| formula | space group | method | result |
|---|---|---|---|
| rhombohedral K1 Rh1 Se2 | R3̄m | PBEsol+DMFT | long-time d-shell moment in the paramagnet (maximum over sites) 0.000 μB; largest instantaneous d-shell magnetic moment 1.166 μB |
| monoclinic S3 Ta1 | P2₁/m | HSE06 + SOC | intrinsic Seebeck coefficient along the direction of highest electrical conductivity at room temperature -387 uV/K; intrinsic Seebeck coefficient along the direction of highest electrical conductivity at 600 K -240 uV/K; intrinsic Seebeck coefficient along the direction of highest electrical conductivity at 900 K -193 uV/K; Seebeck coefficient α without doping (second most conductive axis, T = 300 K) 410 uV/K; Seebeck coefficient α without doping (second most conductive axis, T = 600 K) 209 uV/K; Seebeck coefficient α without doping (second most conductive axis, T = 900 K) 145 uV/K |